First-principles data

- ZnTe in F-43m, (100) surface: r2SCAN+rVV10 surface energy 0.57 J m-2; vs experiment: ZnTe (F-43m): surface energy = 0.56 J/m² ((110) face, fracture energy, fracture experiments)